Simulation summary

| Formula | Space group | Functional | Result |
|---|---|---|---|
| Cd2TeSe | P4/mmm | DFT-PBEsol | unit-cell volume 99.18 Å³; number of formula units Z 1 |
| Hf$_{4}$Ta$_{2}$V$_{7}$Mo$_{5}$ | No. 12 | DFT-PBE | volume of the unit cell (Z = 2) 599.0 Å³ |
| HfO2 | I41/amd | DFT-PBE | unit-cell volume 358.2 Å³; number of formula units Z 4; volume per atom 29.85 Å³ |
| Rb$_{2}$OsO$_{4}$ | No. 121 | DFT-r2SCAN | volume of the conventional unit cell (14 atoms) 347.1 Å³ |
| TaP$_{2}$ | No. 12 | DFT-r2SCAN | unit cell volume 191.3 Å³; number of formula units Z 4 |
| Pd2In3 | P-3m1 | PET-MAD-S 1.6 (machine-learned potential) | volume of the conventional unit cell 99.65 Å³; number of atoms in the cell 5 |
| SnSi2O6 | C222 | PET-OMat-S (machine-learned potential) | cell volume V (18 atoms) 297.1 Å³ |
| Sn3Ge8Si | P3m1 | DFT-PBEsol | unit cell volume 304.3 Å³; number of atoms in the cell 12 |
| Cu2Hg2Sc2TeS5 | P1 | HISS+SOC | conventional cell volume 285.7 Å³; number of formula units Z 1 |
| half-Heusler ZrIrSb | - | r2SCAN+rVV10 | unit cell volume 251.4 Å³; number of formula units Z 4; volume per atom 20.95 Å³ |
| TlGaCl2F4 | C2/m | DFT-r2SCAN | unit cell volume 263.9 Å³; number of formula units Z 2 |
| Ni$_{2}$Be$_{3}$Si | No. 164 | DFT-r2SCAN | cell volume V 55.56 Å³; number of formula units Z 1; volume per atom 9.260 Å³ |
| ThTi$_{2}$O$_{6}$ | No. 15 | DFT-r2SCAN | conventional cell volume (Z = 4) 438.1 Å³ |
| KAgZn$_{3}$O$_{4}$ | No. 8 | DFT-r2SCAN | cell volume V 242.3 Å³; number of atoms in the cell 18 |
| wurtz-stannite Ag$_{2}$CdGeS$_{4}$ | - | DFT-r2SCAN | volume of the conventional unit cell (16 atoms) 367.8 Å³ |
| GaSb | No. 36 | DFT-r2SCAN | cell volume (Z = 4) 230.5 Å³ |
| Ga3ScO6 | R3 | GFN1-xTB (tight binding) | unit cell volume (hexagonal axes) 302.3 Å³; number of atoms in the cell 30 |
| Ni2Te | R-3m | DFT (LDA) | unit-cell volume (hexagonal axes) 298.4 Å³; number of atoms in the cell 18 |
| ZnSiAs$_{2}$ | No. 33 | DFT-HSE06 | cell volume V (16 atoms) 346.5 Å³ |
| Au$_{3}$Ag$_{4}$Cu$_{2}$Sb$_{3}$ | No. 156 | DFT-r2SCAN | unit cell volume 230.2 Å³; number of atoms in the cell 12 |
| Cs$_{2}$TlNiO$_{4}$ | No. 39 | r2SCAN+U | unit cell volume (32 atoms) 675.8 Å³; volume per atom 21.12 Å³ |
| La$_{2}$Mg$_{2}$Sb$_{3}$ | No. 12 | r2SCAN+rVV10 | conventional cell volume (Z = 4) 829.1 Å³ |
| Fe$_{2}$Pt$_{2}$Cu$_{3}$Ni$_{3}$ | No. 6 | DFT-PBEsol | unit-cell volume (10 atoms) 120.7 Å³ |
| BaGa2GeS6 | P1 | r2SCANh | unit cell volume 235.8 Å³; number of formula units Z 1 |